crystal, space group, functional, remark, result
cubic O12 Sr3 Ta4, Im-3m, r2SCAN, -, unit cell volume (Z = 2) 510.0 Å³; volume per atom 13.42 Å³
orthorhombic Ge3 La2 V2, Cmmm, r2SCAN, -, unit cell volume (Z = 2) 305.8 Å³
hexagonal Rb1 Sb1 Zn1, P6_3/mmc, r2SCAN, -, unit cell volume 202.1 Å³; number of formula units Z 2
tetragonal As1 La1 Te1, P4/nmm, AM05, -, unit cell volume (Z = 2) 163.6 Å³
monoclinic Al2 As1 Ga1 Sb2, Cm, PET-MAD-S 1.6 (machine-learned potential), -, unit cell volume 324.1 Å³; number of atoms in the cell 12; volume per atom 27.01 Å³
monoclinic Bi2 Ge2 Hg1, P2_1/m, r²SCAN+rVV10, -, unit cell volume 2299 Å³; number of atoms in the cell 80; volume per atom 28.74 Å³
orthorhombic silicon carbide, Imm2, HSE06, -, unit cell volume (Z = 4) 89.44 Å³
WMo2VSe8, P3m1, HSE06+D3(BJ), -, unit cell volume 226.0 Å³; number of atoms in the cell 12; volume per atom 18.83 Å³
tetragonal Ru1 Ti5, P4/mmm, r²SCAN+SOC, -, unit cell volume 97.99 Å³; number of atoms in the cell 6
SrHfNb2O8, C2/m, CHGNet 0.3.0+D3(BJ) (machine-learned potential), doubtful: it relaxed to a cell whose proportions differ from the given one's by over 8%, unit cell volume (24 atoms) 390.3 Å³
ScHfRuCo, F-43m, HISS+SOC, -, unit cell volume (16 atoms) 253.3 Å³
BaMgMnO4, I4mm, PET-OMat-S (machine-learned potential), -, unit cell volume 198.6 Å³; number of atoms in the cell 14